Calculated properties

Pd5Ag2As in I4/mmm, -2.25% biaxial strain in the (110) plane | DFT-PBEsol | atomic volume: 15 Å³ per atom
monoclinic GeTa2O6 in Cc, #9 | DFT-HSE06 | calculated Eg: 3.3 eV
rhombohedral ordered PbSe0.8Te0.2 in R-3m, #166 | DFT-HSE06 | calculated Eg: 0.8 eV
monoclinic MgPdZn3 in P21/m, #11 | DFT-r2SCAN | interband imaginary permittivity ε″ at 0.5 eV: 107 | interband imaginary permittivity ε″ at 0.75 eV: 87 | interband imaginary permittivity ε″ at 1 eV: 64 | interband imaginary permittivity ε″ at 1.25 eV: 43 | interband imaginary permittivity ε″ at 1.5 eV: 33 | interband imaginary permittivity ε″ at 2 eV: 15
tetragonal BaAuGe3 in I4mm, #107 | DFT-r2SCAN | mean atoms-in-molecules (AIM) basin volume for Ba: 25.4 Å3 | mean atoms-in-molecules (AIM) basin volume for Au: 25.4 Å3 | mean atoms-in-molecules (AIM) basin volume for Ge: 21.0 Å3
rhombohedral Fe4Co8Al3Si in R-3m, #166 | DFT-r2SCAN | first-neighbor distance r(Co–Si): 2.38 Å | first-neighbor distance r(Fe–Co): 2.40 Å | first-neighbor distance r(Co–Al): 2.44 Å
Ta4VTe4 in Pbam | r²SCAN+rVV10 | magnetization: 0.016 T | spin polarisation at the Fermi level: 9 %
Bi2Cu2ScO4S2 in I4/mmm | r²SCAN+rVV10 | wavelength of the dip in R(λ): 720 nm | reflectance at the local minimum of the reflection spectrum: 16 %
BaYAgSe3 in Cmcm, F on Se's site, site 8f at 0 0.36 0.05, in the growth that favours it most | r²SCAN+rVV10 with HSE06 band edges | midgap formation energy: 1.96 eV
monoclinic Co2NbS3 in P21/m, #11 | r²SCAN+rVV10 | D_calc: 4.84 g/cc
La8Au2Ga in C2/m | DFT-r2SCAN | principal EFG component Vzz at the Ga site: -3.97 ×10²¹ V/m² | asymmetry parameter of the electric field gradient at Ga: 0.99 | Ga NQCC (absolute value): 16.4 MHz | frequency of the uppermost Ga NQR line: 9.45 MHz
CoZrBr6 in C2/c | r²SCAN+U+rVV10 | root-mean-square displacement of Co along one axis at 298 K: 0.142 Å | root-mean-square displacement of Zr along one axis at 298 K: 0.133 Å | root-mean-square displacement of Br along one axis at 298 K: 0.147 Å